Calculated properties

According to r2SCAN, the 193Ir Mössbauer parameters of Mg<sub>2</sub>Ir<sub>2</sub>Zn (space group P4/mbm) has an isomer shift against Ir metal (Ir) of 0.51 mm/s.